DFT results

C8H14O12Zn (space group P-1) by hybrid DFT (HSE06) → calculated band-gap energy 4.4 eV
ZrCaLi2Se4 (space group #10) by DFT (r2SCAN) → effective mass of electrons 0.55 m_0